Calculated properties

| Compound | Symmetry | Functional | Remark | Result |
|---|---|---|---|---|
| ZnZrNb2N4 | Pnnm, #58 | r²SCAN | - | cell volume V 172.8 Å³; number of atoms in the cell 16 |
| anatase-type TaNO | - | r2SCAN-L | - | unit cell volume 158.3 Å³; number of formula units Z 4 |
| Ca2NI | P63/mmc | mBEEF | - | cell volume 187.4 Å³; number of formula units Z 2; volume per atom 23.42 Å³ |
| AuNCO | Cmcm, #63 | r2SCAN+D3(BJ) | - | cell volume V (Z = 4) 242.2 Å³; volume per atom 15.13 Å³ |
| Fe7Al | Fm-3m, #225 | r²SCAN | - | volume of the conventional unit cell (Z = 4) 389.8 Å³ |
| NaO2 (sodium superoxide) | P2_1/c, #14 | GGA-PBE | - | volume of the unit cell 169.0 Å³; number of atoms in the cell 12; volume per atom 14.08 Å³ |
| In3Sn | C2/m, #12 | r²SCAN | - | cell volume 213.3 Å³; number of formula units Z 2; volume per atom 26.67 Å³ |
| ThPbI2Br4 | Cc, #9 | r2SCAN+rVV10 | - | unit cell volume 1241 Å³; number of formula units Z 4 |
| SrInBi2 | P4/mmm, #123 | r2SCAN+rVV10 | - | unit cell volume 122.4 Å³; number of atoms in the cell 4; volume per atom 30.61 Å³ |
| K2ReH6 | Fm-3m, #225 | GGA-PBE | - | unit cell volume 605.9 Å³; number of formula units Z 4 |
| FeTi2P2Cl2 | Cm, #8 | GGA-PBEsol | doubtful | volume of the conventional unit cell (Z = 2) 238.1 Å³; volume per atom 17.01 Å³ |
| Sr2AgCuAs2 | P-6m2, #187 | r2SCAN0 | - | cell volume 141.9 Å³; number of atoms in the cell 6 |